r2SCAN shifted to the HSE06 gap gives Cs2Sb2B2O7 in P-3m1 a refractive index perpendicular to the c axis at 589 nm of 1.98 and a refractive index along the c axis at 589 nm of 1.83.
r2SCAN predicts that ZrPdAu2 in Pmmn, #59 has an ε1 at 633 nm of 4.8 and a dielectric loss factor ε″ at 633 nm wavelength of 14.